DFT results

* Ga2B2AsPSb2 (C2): DFT-LDA volume of the unit cell (16 atoms) 303.3 Å³, volume per atom 18.96 Å³
* orthorhombic iron disulfide: DFT (r2SCAN) volume of the unit cell (6 atoms) 80.88 Å³
* Hf3CN2 (I4/mmm, #139): BEEF-vdW volume of the unit cell (Z = 2) 143.9 Å³
* Ru3Ge7 (Im-3m, #229): DFT (PBEsol) volume of the unit cell 644.4 Å³, number of atoms in the cell 40, volume per atom 16.11 Å³
* PbF3 (Fm-3m): DFT (r2SCAN) volume of the unit cell (Z = 8) 728.0 Å³, volume per atom 22.75 Å³
* FeNi (P-6m2, #187): DFT (PBE) volume of the unit cell 22.73 Å³, number of atoms in the cell 2
* hexagonal Sb2Te: DFT (r2SCAN) volume of the unit cell 297.2 Å³, number of atoms in the cell 9, volume per atom 33.02 Å³
* GeSi3 (Pmc21): MS2 volume of the unit cell (8 atoms) 163.6 Å³
* SrSiNbVO8 (P3, #143): DFT (PBEsol) volume of the unit cell 166.2 Å³, number of atoms in the cell 12, volume per atom 13.85 Å³
* CsCuO (Cmcm, #63): DFT (r2SCAN) volume of the unit cell (12 atoms) 313.2 Å³
* cubic indium arsenide (F-43m, #216): DFT (PBE) volume of the unit cell (8 atoms) 237.1 Å³, volume per atom 29.64 Å³
* NaLaZn2Ge2 (P-3m1, #164): DFT (r2SCAN) volume of the unit cell 128.9 Å³, number of atoms in the cell 6